Computed values

We ran LDA on tetragonal Ni₂NpSi₂ (I4/mmm) and found that its volume of the unit cell (10 atoms) is 140.2 Å³.

We ran r²SCAN+U on tetragonal BaMgO₆Si₂ (P4/mmm) and found that its volume of the unit cell (Z = 2) is 293.2 Å³ and its volume per atom is 14.66 Å³.

We ran r²SCAN on monoclinic La₂Cm₄O₁₁ (P2₁/c) and found that its unit cell volume is 1006 Å³ and its number of atoms in the cell is 68.

When tetragonal Bi₄RhZn (P4/mmm) is calculated with PET-OMat-S (machine-learned potential), the volume of the unit cell (6 atoms) is 165.4 Å³.

We ran vdW-DF on Ca2Na2SeTeF2 (P4mm) and found that its cell volume V is 180.0 Å³ and its number of atoms in the cell is 8.

When Sc6ZnTe2 (P-62m) is calculated with GGA-PBEsol, the cell volume is 193.4 Å³, the number of atoms in the cell is 9 and the volume per atom is 21.49 Å³.

When PtSi4P2 (Cm) is calculated with HSE06, the volume of the conventional unit cell (14 atoms) is 239.7 Å³.

When cubic Hg₃IS (Pm3̄m) is calculated with PET-OMAD-S (machine-learned potential), the unit cell volume is 145.2 Å³ and the number of atoms in the cell is 5.

We ran r²SCAN on rhombohedral CsI₆Nb (R3̄m) and found that its unit cell volume (hexagonal axes, Z = 3) is 1203 Å³.

We ran MEAM (force field) on orthorhombic Mg₅Y (Cmmm) and found that its cell volume (12 atoms) is 289.3 Å³.

When orthorhombic Al₃As₂Ga₂Sb₃ (Imm2) is calculated with PET-OMat-S (machine-learned potential), the conventional cell volume (20 atoms) is 546.5 Å³.

When tetragonal MnRb₂S₄Sn (I4̄2m) is calculated with HSE06, the cell volume (Z = 2) is 441.6 Å³.

We ran PET-OMat-S (machine-learned potential) on rhombohedral Ga₂In₃P₅ (R3m) and found that its unit-cell volume (hexagonal axes) is 725.9 Å³, its number of formula units Z is 3 and its volume per atom is 24.20 Å³.

We ran r²SCAN-L on monoclinic AgCdCuSe₄Sn (C2) and found that its unit cell volume is 425.8 Å³ and its number of formula units Z is 2.

We ran r²SCAN on orthorhombic Nb₂O₅ (Pmmn) and found that its cell volume V (14 atoms) is 196.4 Å³.

When rhombohedral Ga₂Hf₅N₃ (R3̄m) is calculated with PET-MAD-S 1.6 (machine-learned potential), the conventional cell volume (hexagonal axes, 30 atoms) is 440.0 Å³.

We ran GFN1-xTB (tight binding) on SnGe (P63mc) and found that its volume of the conventional unit cell is 113.1 Å³ and its number of formula units Z is 2.

We ran PET-OMAD-S+D3(BJ) (machine-learned potential) on La2SiBr2 (R-3m) and found that its cell volume V (hexagonal axes) is 455.3 Å³ and its number of formula units Z is 3.

We ran r²SCAN+rVV10 on orthorhombic Bi₂CaO₆Si (P2₁2₁2₁) and found that its volume of the conventional unit cell is 569.2 Å³, its number of formula units Z is 4 and its volume per atom is 14.23 Å³.

We ran PET-MAD-S 1.6 (machine-learned potential) on hexagonal Au₃C₃Ga₂In (P6̄2m) and found that its cell volume V (9 atoms) is 144.5 Å³.

We ran r²SCAN on cubic HfInNiPt (F4̄3m) and found that its conventional cell volume (16 atoms) is 265.5 Å³.

We ran r²SCAN on CrSi (P213) and found that its unit cell volume is 98.16 Å³ and its number of formula units Z is 4.

We ran GGA-PBE on hexagonal CHf (P6₃mc) and found that its unit cell volume (8 atoms) is 125.7 Å³.

When triclinic Ge₄In₂O₁₁ (P1̄) is calculated with MACE-MPA-0+D3(BJ) (machine-learned potential), the conventional cell volume (Z = 1) is 280.4 Å³.